| Compound | Symmetry | System | Functional | Result | experiment |
|---|---|---|---|---|---|
| Np₂AgK₃Se₆ | C2/m | 237Np Mössbauer spectrum | r2SCAN+rVV10 | isomer shift against NpAl2 (Np) 2 mm/s | - |
| Li₂SiS₃ | Cc | - | DFT-PBEsol | density 1.975 g/cm³; mean distance to the nearest neighbour 2.206 Å; lattice constant a 6.438 Å; lattice constant b 11.96 Å; lattice constant c 6.186 Å; β of the conventional cell 102.7 ° | Li2SiS3 (equilibrium orthorhombic, Cmc21): density 1.97 g/cm³ (calculated from lattice parameters) |
| FeCs₄O₄ | P2₁/c | - | r2SCAN+U | nearest neighbours (Fe–O) 1.79 Å; nearest neighbours (Cs–O) 2.88 Å | - |
| Mn₂Na₂Se₃ | C2/c | - | DFT-r2SCAN | distance to the next valence band of its spin 0.00 eV | - |
| V₄Pu₃SrO₁₆ | P-4m2 | - | r2SCAN+U | net spin moment (with spin-orbit coupling) 13.53 μB per formula unit | - |
| calcium zinc oxysulfide (CaZnOS) | P6₃mc | -1.5% uniaxial strain along [11-20] | DFT (LDA) | volume 16.3 Å³/atom | - |
| SnRuY₂Si | C2/m | - | DFT-r2SCAN | field gradient Vzz (Ru) 3.81 ×10²¹ V/m²; field gradient's asymmetry (Ru) 0.49; quadrupole coupling size (Ru) 42.3 MHz; highest NQR line (Ru) 12.2 MHz; field gradient Vzz (Sn) 14.7 ×10²¹ V/m²; field gradient's asymmetry (Sn) 0.15 | - |
| Ba₃Si₂B₆O₁₆(011) | P-1 | top layer a half layer of Ba, then B, from the bulk band edges | DFT-r2SCAN | surface ionization energy 5.17 eV | - |
| NbAlCaSrO₆ | F-43m | - | B1WC | calculated band gap 4.48 eV | - |
| PbSr₄O₆ | R-3c | - | DFT-r2SCAN | energy above hull 36 meV/atom; cohesive energy 4.95 eV/atom; density 6.15 g/cm³; formation energy with spin-orbit coupling -2.472 eV/atom | - |
| Ge₄TeSe₃ | Pmn2₁ | - | r2SCAN+rVV10 with independent particles and HSE06's gap, at long wavelengths | long-wave birefringence by independent particles 0.995; long-wave refractive index by independent particles 5.32 | - |
| aluminum orthophosphate (AlPO₄) | Cmcm | - | GW (G0W0@r2SCAN) | calculated band gap 8.61 eV | AlPO4 (phase not stated): optical gap 8.1 eV |
| SrLa2Se4 | Fd-3m | - | r2SCAN+rVV10 | calculated band gap 2.64 eV | - |
| Mg25Al2O28 | C2/m | - | HSEsol | density 3.68 g/cm³; energy above competing phases 47 meV/atom | - |
| 4H-zinc(II) sulfide | - | - | PBEsol, with HSE06's band energies | weighted electron mobility, the mobility times the density-of-states mass to the power 3/2 43 cm²/(V s); electron mobility along c 490 cm²/(V s) | - |
| Ba8La6H32Se | R-3 | - | r2SCAN+rVV10 | density 4.54 g/cm³; energy above competing phases 7 meV/atom; cohesive energy 3.32 eV/atom | - |
| Ni₉Mn₂Hf | P4/mmm | -1.5% uniaxial strain along [100] | PBEsol+DMFT | largest lasting moment of a d shell in the paramagnet 3.510 μB; largest instantaneous moment of a d shell 3.676 μB | - |
| NbZrSe₃Te | Pm | -3% biaxial strain in the (001) plane | r2SCAN+rVV10 | lattice constant a 6.178 Å; lattice constant b 3.559 Å; lattice constant c 12.95 Å; density 6.399 g/cm³; mean distance to the nearest neighbour 2.643 Å; shortest distance from Te to its first shell of neighbours 2.799 Å | - |
| HfMnF₆ | R-3 | - | rev-vdW-DF2 | largest spin moment on one atom 4.570 μB | - |
| La2CuIn | P4/mmm | - | DFT-r2SCAN | magnetisation 0.054 T; spin polarisation at Fermi level 15 % | - |
| NbRu2Zn | Fm-3m | - | DFT-r2SCAN | volume 14.5 Å³/atom | - |
| UNiCsTe₃ | Cmcm | - | r2SCAN+rVV10 | field gradient Vzz (Cs) 5.14 ×10²¹ V/m²; field gradient's asymmetry (Cs) 0.66; quadrupole coupling size (Cs) 0.426 MHz; highest NQR line (Cs) 0.087 MHz; field gradient Vzz (Ni) -5.37 ×10²¹ V/m²; field gradient's asymmetry (Ni) 0.69 | - |
| Ti2C | P-3m1 | - | DFT-r2SCAN | volume 13.3 Å³/atom | - |
| La3Ni4Si2 | C2/m | - | DFT-r2SCAN | nearest neighbours (Ni–Si) 2.29 Å; nearest neighbours (La–Ni) 2.86 Å | - |
| Zn₂TiSi | P4/mmm | +1% biaxial strain in the (001) plane | MACE-MPA-0 (machine-learned potential) | energy relative to the unstrained cell 2.057 meV/atom; mean in-plane stress, positive in tension 2.260 GPa | - |
| PoSbBr | P3m1 | 2D sheet, 2 layers | PET-MAD-S 1.6+D3(BJ) (machine-learned potential) | cleavage energy 0.47 J/m2 | - |
| Ca4IrIn | P-1 | - | DFT-r2SCAN | states at the Fermi level 0.41 per eV per atom | - |
| CuMn2Fe3(PO4)6 | P1 | - | r2SCAN+U | elastic constant (C44) 50.9 GPa; elastic constant (C55) 40.6 GPa; elastic constant (C66) 55.7 GPa; elastic constant (C14) -12.6 GPa; elastic constant (C15) -0.6 GPa; elastic constant (C16) 16.1 GPa | - |
| AgPt₉Mg₂ | P4/mmm | - | DFT-r2SCAN | shear modulus 72.9 GPa; Young's modulus 196 GPa; Poisson ratio 0.34; density 17.3 g/cm³; hydrostatic bulk modulus 210 GPa; universal anisotropy index 0.44 | - |
| Pd₃Li₄KF₁₂ | Im-3 | - | DFT-HSE06 | sizes of the largest moments within atomic spheres (Pd) 0.21 μB | - |
| YCuTe2 | P3m1 | I on Te's site, site 1b at 1/3 2/3 0.75 | r2SCAN+rVV10 with HSE06 band edges | transition level above valence band (+1/0) 1.10 eV; transition level below conduction band (+1/0) 0.03 eV | - |
| MgCaS₂ | Cmcm | - | DFT-PBEsol | volume 21.8 Å³/atom | - |